Se3 Zr1 (P2_1/m), hydrogen interstitial, defect formation energy minimized over growth conditions by r2SCAN+rVV10 with HSE06 band edges (remark: further charges may be stable) => defect formation energy at the valence band maximum (q = +1) 1.15 eV, defect formation energy at the valence band maximum (q = 0) 2.09 eV, defect formation energy at the valence band maximum (q = -1) 2.96 eV
Ca2 P2 S6 (P2_1/c), calcium monovacancy, defect formation energy minimized over growth conditions by r2SCAN with HSE06 band edges (remark: further charges may be stable) => defect formation energy at the valence band maximum (q = 0) 2.55 eV, defect formation energy at the valence band maximum (q = -2) 4.09 eV
Bi6 O12 Te1 (R-3), bismuth monovacancy, defect formation energy minimized over growth conditions by r2SCAN+rVV10 with HSE06 band edges => defect formation energy at the valence band maximum (q = +3) 2.63 eV, defect formation energy at the valence band maximum (q = +2) 2.71 eV, defect formation energy at the valence band maximum (q = +1) 3.25 eV, defect formation energy at the valence band maximum (q = -3) 7.43 eV
wurtzite-stannite Cu2HgGeS4 (Pmn2_1), nitrogen incorporated on the sulfur sublattice, 2a position (0, 0.71, 0.65), optimal growth conditions for forming this defect by r2SCAN with HSE06 band edges => defect formation energy at the valence band maximum (q = 0) 3.41 eV, defect formation energy at the valence band maximum (q = -1) 3.47 eV
monoclinic HfO2 (P21/c), interstitial Hf, in the growth that favours it most by r2SCAN with HSE06 band edges (remark: further charges may be stable) => defect formation energy at the valence band maximum (q = +4) -10.32 eV, defect formation energy at the valence band maximum (q = +3) -7.16 eV, defect formation energy at the valence band maximum (q = +2) -3.31 eV, defect formation energy at the valence band maximum (q = 0) 5.59 eV
AgIn3P2Te2 (P-4m2), C on P's site, in the growth that favours it most by r2SCAN+rVV10 with HSE06 band edges => defect formation energy at the valence band maximum (q = 0) 3.09 eV, defect formation energy at the valence band maximum (q = -1) 3.14 eV
Bi2MgO4 (C2/m), N on O's site, site 4i at 0.17 0 0.81, in the growth that favours it most by r2SCAN with HSE06 band edges => defect formation energy at the valence band maximum (q = +3) 0.29 eV, defect formation energy at the valence band maximum (q = +2) 1.28 eV, defect formation energy at the valence band maximum (q = 0) 3.67 eV, defect formation energy at the valence band maximum (q = -1) 4.83 eV
Pt2 S6 Sn1 (C2/m), chromium incorporated on the tin sublattice, defect formation energy minimized over growth conditions by r2SCAN+rVV10 with HSE06 band edges (remark: further charges may be stable) => defect formation energy at the valence band maximum (q = -1) 1.42 eV
CuAu-I ordered In0.5Ga0.5As (P-4m2), native gallium interstitial, defect formation energy minimized over growth conditions by r2SCAN+rVV10 with HSE06 band edges (remark: further charges may be stable) => defect formation energy at the valence band maximum (q = +3) 1.75 eV, defect formation energy at the valence band maximum (q = +2) 1.69 eV, defect formation energy at the valence band maximum (q = +1) 1.71 eV, defect formation energy at the valence band maximum (q = 0) 2.41 eV
Co1 O3 Y1 (Pnma), nitrogen incorporated on the oxygen sublattice, 8d (0.2, 0.55, 0.69), μi fixed by the compound's decomposition products by r2SCAN with HSE06 band edges => defect formation energy at the valence band maximum (q = 0) 3.94 eV, defect formation energy at the valence band maximum (q = -1) 6.57 eV
Al1 In2 N3 (Cmc2_1), silicon incorporated on the aluminum sublattice, μi fixed by the host's decomposition phases by r2SCAN with HSE06 band edges (remark: Its formation energy is below zero at every Fermi level, so either the crystal takes up this defect in bulk, or a competing phase that would limit it isn't listed) => defect formation energy at the valence band maximum (q = +1) -2.17 eV, defect formation energy at the valence band maximum (q = 0) -0.13 eV
Ba2 Sn1 (Pnma), indium incorporated on the tin sublattice, defect formation energy minimized over growth conditions by r2SCAN with HSE06 band edges => defect formation energy at the valence band maximum (q = +2) 0.65 eV, defect formation energy at the valence band maximum (q = +1) 0.17 eV, defect formation energy at the valence band maximum (q = 0) 0.21 eV, defect formation energy at the valence band maximum (q = -1) 0.51 eV
Cu2 O4 W1 (P-1), nitrogen incorporated on the oxygen sublattice, Wyckoff 2i, x = 0.13, y = 0.66, z = 0.6, growth conditions giving the defect its lowest formation energy by r2SCAN with HSE06 band edges (remark: further charges may be stable) => defect formation energy at the valence band maximum (q = 0) 2.99 eV, defect formation energy at the valence band maximum (q = -1) 3.52 eV
α-PtO2 (P6_3mc), oxygen monovacancy, Wyckoff position 2a at (0, 0, 0.11), chemical potentials set by the host's decomposition phases by r2SCAN+rVV10 with HSE06 band edges => defect formation energy at the valence band maximum (q = 0) 1.79 eV, defect formation energy at the valence band maximum (q = -1) 4.08 eV, defect formation energy at the valence band maximum (q = -2) 6.98 eV
Lu1 Mo1 Na2 O8 P1 (Ibca), molybdenum antisite on the lutetium site, defect formation energy minimized over growth conditions by r2SCAN with HSE06 band edges => defect formation energy at the valence band maximum (q = +3) -6.00 eV, defect formation energy at the valence band maximum (q = +2) -4.43 eV, defect formation energy at the valence band maximum (q = +1) -2.03 eV, defect formation energy at the valence band maximum (q = 0) 1.67 eV
cubic Hf3N4 (I-43d), aluminum incorporated on the hafnium sublattice, μi fixed by the host's decomposition phases by r2SCAN with HSE06 band edges (remark: further charges may be stable) => defect formation energy at the valence band maximum (q = +1) 3.19 eV, defect formation energy at the valence band maximum (q = -1) 3.21 eV
orthorhombic LaS2, phosphorus incorporated on the sulfur sublattice, Wyckoff 4c, x = 0.39, y = 0.25, z = 0.14, in the chemical potential limit that most favors the defect by r2SCAN with HSE06 band edges (remark: further charges may be stable) => defect formation energy at the valence band maximum (q = +2) 1.83 eV, defect formation energy at the valence band maximum (q = +1) 1.42 eV, defect formation energy at the valence band maximum (q = -1) 2.00 eV
Ga1 In1 S3 (Cmc2_1), terbium incorporated on the indium sublattice, defect formation energy minimized over growth conditions by r2SCAN+rVV10 with HSE06 band edges => defect formation energy at the valence band maximum (q = +2) 0.37 eV, defect formation energy at the valence band maximum (q = +1) 0.32 eV, defect formation energy at the valence band maximum (q = 0) 0.47 eV, defect formation energy at the valence band maximum (q = -1) 3.67 eV
Al2 Ca3 O6 (I4/mmm), oxygen monovacancy, 8g (0, 0.5, 0.08), in the defect's most favourable growth limit by r2SCAN with HSE06 band edges => defect formation energy at the valence band maximum (q = +2) -4.89 eV, defect formation energy at the valence band maximum (q = +1) -2.06 eV, defect formation energy at the valence band maximum (q = 0) 1.02 eV, defect formation energy at the valence band maximum (q = -1) 4.55 eV, defect formation energy at the valence band maximum (q = -2) 8.66 eV
B1 Cu2 Ga1 S4 (I-4), sulfur monovacancy, defect formation energy minimized over growth conditions by r2SCAN with HSE06 band edges (remark: further charges may be stable) => defect formation energy at the valence band maximum (q = +2) 1.11 eV, defect formation energy at the valence band maximum (q = 0) 1.94 eV, defect formation energy at the valence band maximum (q = -1) 3.78 eV, defect formation energy at the valence band maximum (q = -2) 5.99 eV
BiCuOSe (P4/nmm), interstitial H, in the growth that favours it most by r2SCAN with HSE06 band edges (remark: further charges may be stable) => defect formation energy at the valence band maximum (q = +1) 0.95 eV, defect formation energy at the valence band maximum (q = -1) 3.03 eV
alpha-Al2O3, nickel interstitial, defect formation energy minimized over growth conditions by r2SCAN with HSE06 band edges => defect formation energy at the valence band maximum (q = -2) 22.65 eV
Cu3 Sb1 Se3 (Pnma), cobalt incorporated on the copper sublattice, Wyckoff 4c, x = 0.21, y = 0.25, z = 0.05, in the chemical potential limit that most favors the defect by r2SCAN with HSE06 band edges => defect formation energy at the valence band maximum (q = 0) 0.78 eV, defect formation energy at the valence band maximum (q = -1) 1.83 eV, defect formation energy at the valence band maximum (q = -2) 3.06 eV
H6 Hf1 K2 (P-62m), strontium incorporated on the potassium sublattice, μi fixed by the host's decomposition phases by r2SCAN with HSE06 band edges (remark: further charges may be stable) => defect formation energy at the valence band maximum (q = +1) -3.04 eV
ordered MgSe0.5S0.5 (R-3m), nitrogen incorporated on the sulfur sublattice, defect formation energy minimized over growth conditions by r2SCAN with HSE06 band edges (remark: further charges may be stable) => defect formation energy at the valence band maximum (q = +1) 2.72 eV, defect formation energy at the valence band maximum (q = 0) 2.32 eV, defect formation energy at the valence band maximum (q = -1) 2.50 eV
MgGeO3 (Pbca), interstitial O, in the growth that favours it most by r2SCAN with HSE06 band edges => defect formation energy at the valence band maximum (q = +1) 1.98 eV, defect formation energy at the valence band maximum (q = 0) 3.14 eV, defect formation energy at the valence band maximum (q = -1) 5.64 eV, defect formation energy at the valence band maximum (q = -2) 8.73 eV
As4 Ga2 Si1 Zn1 (I-42m), oxygen incorporated on the arsenic sublattice, defect formation energy minimized over growth conditions by r2SCAN with HSE06 band edges (remark: further charges may be stable) => defect formation energy at the valence band maximum (q = +1) 2.33 eV, defect formation energy at the valence band maximum (q = 0) 3.20 eV, defect formation energy at the valence band maximum (q = -1) 3.90 eV, defect formation energy at the valence band maximum (q = -2) 5.90 eV
layered LiNbO2, hydrogen interstitial, defect formation energy minimized over growth conditions by r2SCAN with HSE06 band edges => defect formation energy at the valence band maximum (q = +1) 1.77 eV, defect formation energy at the valence band maximum (q = 0) 3.28 eV, defect formation energy at the valence band maximum (q = -1) 5.33 eV
F1 P1 Sr1 Zn1 (P4/nmm), phosphorus monovacancy, defect formation energy minimized over growth conditions by r2SCAN with HSE06 band edges => defect formation energy at the valence band maximum (q = +3) 0.97 eV, defect formation energy at the valence band maximum (q = +2) 0.47 eV, defect formation energy at the valence band maximum (q = +1) 0.09 eV, defect formation energy at the valence band maximum (q = 0) 1.78 eV
AlVO4 (C2/m), interstitial H, in the growth that favours it most by r2SCAN with HSE06 band edges => defect formation energy at the valence band maximum (q = +1) -2.19 eV, defect formation energy at the valence band maximum (q = 0) 0.43 eV
Se2 Si1 (I4/mcm), boron incorporated on the silicon sublattice, defect formation energy minimized over growth conditions by r2SCAN+rVV10 with HSE06 band edges => defect formation energy at the valence band maximum (q = +1) 1.66 eV, defect formation energy at the valence band maximum (q = 0) 1.04 eV, defect formation energy at the valence band maximum (q = -1) 1.99 eV
ordered Mg0.125Zn0.875Se (F-43m), selenium antisite on the zinc site, Wyckoff position 4b at (0.5, 0.5, 0.5), most favourable chemical potential limit for the defect by r2SCAN with HSE06 band edges => defect formation energy at the valence band maximum (q = +2) 0.80 eV, defect formation energy at the valence band maximum (q = +1) 1.07 eV, defect formation energy at the valence band maximum (q = 0) 1.77 eV, defect formation energy at the valence band maximum (q = -1) 3.72 eV, defect formation energy at the valence band maximum (q = -2) 5.74 eV